Computed values

r²SCAN+U predicts that iron dititanate (Cmcm) (remark: without LO-TO splitting) has a highest optical phonon frequency at Γ of 764 cm⁻¹.
r2SCAN predicts that YAlGe (Cmcm) has an optical absorption per unit volume of a small spherical particle in water between 400 and 700 nm of 11 μm²/μm³ and an optical absorption per unit volume of a small spherical particle in water between 700 and 1350 nm of 4.5 μm²/μm³.